Calculated properties

Calculations on GaMo2TiC2 (P6_3/mmc) with r2SCAN yield a ρ_ab (phonon-limited, 300 K) of 42.19 μΩ·cm, a c-axis resistivity due to electron-phonon scattering at 300 K of 131.3 μΩ·cm, an e-ph coupling constant of 0.536 and an average distance an electron travels between collisions at 300 K of 3.300 nm.
With r2SCAN, we obtain for CuNiSrSi (R3m) (at the lattice parameters of SrNiCuGa) a ρ_ab (phonon-limited, 300 K) of 11.11 μΩ·cm, a c-axis resistivity due to electron-phonon scattering at 300 K of 174.0 μΩ·cm, an e-ph coupling constant of 0.301 and an average distance an electron travels between collisions at 300 K of 8.962 nm.
Calculations on Y3CuZn2 (P-3m1) (on the lattice of Y3AuZn2) with PBEsol yield a ρ_ab (phonon-limited, 300 K) of 75.91 μΩ·cm, a c-axis resistivity due to electron-phonon scattering at 300 K of 104.6 μΩ·cm, an e-ph coupling constant of 0.593 and an average distance an electron travels between collisions at 300 K of 2.279 nm.
Calculations on Au2V4CN (P-3m1) with r2SCAN yield a ρ_ab (phonon-limited, 300 K) of 30.99 μΩ·cm, a c-axis resistivity due to electron-phonon scattering at 300 K of 26.21 μΩ·cm, an e-ph coupling constant of 0.398 and an average distance an electron travels between collisions at 300 K of 4.761 nm.